VFe6Co (space group P4/mmm)
functional: r2SCAN meta-GGA
NN Fe–Co separation: 2.46 Å
nearest-neighbour Fe–Fe distance: 2.46 Å
NN V–Fe separation: 2.50 Å

BaAgScSe3 (space group Cmcm)
functional: r²SCAN+rVV10
NN Ag–Se separation: 2.57 Å
NN Sc–Se separation: 2.81 Å
NN Ba–Se separation: 3.21 Å

Li2BaHfS4 (space group I-42m)
functional: r2SCAN meta-GGA
NN Hf–S separation: 2.39 Å
NN Li–S separation: 2.54 Å
NN Ba–S separation: 3.19 Å

Tl2Pu2Br7 (space group Cmmm)
functional: r²SCAN+U
NN Pu–Br separation: 3.01 Å
NN Tl–Br separation: 3.23 Å

Hf5Ru4Cu (space group P4/mmm)
functional: r2SCAN meta-GGA
NN Hf–Ru separation: 2.79 Å
NN Hf–Cu separation: 2.81 Å

Ba3Au2Sb2 (space group C2/m)
functional: r²SCAN+rVV10
nearest-neighbour Au–Au distance: 2.84 Å
NN Au–Sb separation: 2.95 Å
NN Ba–Au separation: 3.27 Å

PdPtAuZn (space group F-43m)
functional: r2SCAN meta-GGA
NN Pd–Au separation: 2.71 Å
NN Pd–Zn separation: 2.71 Å
NN Pt–Au separation: 2.71 Å

AgAuGa2Te4 (space group I-4)
functional: r²SCAN+rVV10
NN Ga–Te separation: 2.63 Å
NN Au–Te separation: 2.73 Å
NN Ag–Te separation: 2.75 Å

Cs2HgPo (space group Fm-3m)
functional: r²SCAN+rVV10
NN Cs–Hg separation: 3.89 Å
NN Cs–Po separation: 3.89 Å

K2CaThO4 (space group P2/m)
functional: r2SCAN meta-GGA
NN Th–O separation: 2.28 Å
NN Ca–O separation: 2.42 Å
NN K–O separation: 2.75 Å

NaSr2RuO6 (space group P21/c)
functional: r2SCAN meta-GGA
NN Ru–O separation: 1.88 Å
NN Na–O separation: 2.25 Å
NN Sr–O separation: 2.50 Å

Zr5Fe4Ru (space group P4/mmm)
functional: r2SCAN meta-GGA
NN Zr–Fe separation: 2.76 Å
NN Zr–Ru separation: 2.81 Å

C32H36Al2Cl2CrN2S2 (space group P-1)
functional: r²SCAN+rVV10
NN H–C separation: 1.08 Å
nearest-neighbour C–C distance: 1.39 Å
NN N–C separation: 1.45 Å
NN C–S separation: 1.76 Å
NN Al–C separation: 1.97 Å
NN N–Cr separation: 2.12 Å

Ag6Zn12Al (space group R-3)
functional: r2SCAN meta-GGA
nearest-neighbour Zn–Zn distance: 2.60 Å
NN Ag–Zn separation: 2.62 Å
NN Zn–Al separation: 2.68 Å

ZrNiAl5 (space group P4/mmm)
functional: r2SCAN meta-GGA
NN Ni–Al separation: 2.44 Å
nearest-neighbour Al–Al distance: 2.62 Å
NN Zr–Al separation: 2.89 Å

RbMg(SO4)2 (space group P-3)
functional: r2SCAN meta-GGA
NN S–O separation: 1.47 Å
NN Mg–O separation: 2.04 Å
NN Rb–O separation: 3.05 Å

Li4NiPd3O8 (space group C2/m)
functional: r²SCAN+U
NN Li–O separation: 1.96 Å
NN Pd–O separation: 2.00 Å
NN Ni–O separation: 2.06 Å

Cs2NaYSb2 (space group Ibam)
functional: r²SCAN+rVV10
NN Y–Sb separation: 3.03 Å
NN Na–Sb separation: 3.24 Å
NN Cs–Sb separation: 3.91 Å

MnFeAl2 (space group Pmmm)
functional: r2SCAN meta-GGA
NN Fe–Al separation: 2.57 Å
NN Mn–Al separation: 2.64 Å

La6Mg23As (space group Fm-3m)
functional: r2SCAN meta-GGA
nearest-neighbour Mg–Mg distance: 2.99 Å
NN La–As separation: 3.03 Å

Ba5RhBr5 (space group C2/m)
functional: r²SCAN+rVV10
NN Ba–Rh separation: 2.82 Å
NN Ba–Br separation: 3.28 Å

Na2SrNpBr8 (space group P2/m)
functional: r²SCAN+rVV10
NN Np–Br separation: 2.76 Å
NN Na–Br separation: 2.83 Å
NN Sr–Br separation: 2.91 Å

Fe14NiIr (space group Cmmm)
functional: r2SCAN meta-GGA
nearest-neighbour Fe–Fe distance: 2.44 Å
NN Fe–Ir separation: 2.50 Å
NN Fe–Ni separation: 2.50 Å

Ba4SrF10 (space group I4/m)
functional: r2SCAN meta-GGA
NN Sr–F separation: 2.55 Å
NN Ba–F separation: 2.66 Å

RbK2PtO2 (space group Pnnm)
functional: r2SCAN meta-GGA
NN Pt–O separation: 1.94 Å
NN K–O separation: 2.56 Å
NN Rb–O separation: 3.01 Å

AgPuF5 (space group C2/c)
functional: r²SCAN+U
NN Pu–F separation: 2.12 Å
NN Ag–F separation: 2.33 Å

Y2RuAl (space group P4/mmm)
functional: r2SCAN meta-GGA
NN Y–Ru separation: 2.96 Å
NN Y–Al separation: 3.13 Å

WRh3 (space group Pmmn)
functional: r2SCAN meta-GGA
nearest-neighbour Rh–Rh distance: 2.67 Å
NN W–Rh separation: 2.68 Å

AcNpHfO6 (space group P-31c)
functional: r²SCAN+U
NN Hf–O separation: 2.09 Å
NN Np–O separation: 2.14 Å
NN Ac–O separation: 2.56 Å

YPd4Sn (space group C2/m)
functional: r2SCAN meta-GGA
NN Pd–Sn separation: 2.79 Å
NN Y–Pd separation: 2.87 Å

CrNi (space group P4/mmm)
functional: r2SCAN meta-GGA
nearest-neighbour Cr–Cr distance: 2.52 Å
nearest-neighbour Ni–Ni distance: 2.52 Å

V3Ga (space group Cmcm)
functional: r2SCAN meta-GGA
NN V–Ga separation: 2.56 Å
nearest-neighbour V–V distance: 2.56 Å